Simulation summary

[AMSET without the carriers' screening of phonons (r2SCAN's bands fitted to HSE06's, with spin-orbit coupling)] MgCdSb2 (No. 19), temperature: 900, bands: hse06, carriers: holes, doping: 19: Seebeck coefficient calculated with AMSET at 900 K and a hole concentration of 10¹⁹ cm⁻³ = 377 μV K⁻¹, maximum p-type power factor at 900 K from AMSET = 20.5 μW/(cm K²), (S²σ)_max for hole doping along the highest-PF axis (AMSET, T = 900 K) = 25.1 μW/(cm K²), AMSET p-type PF_best/PF_worst at 900 K and the optimal doping for the best axis = 1.6, p-type zT_max at 900 K for an assumed κ_lat = 1.10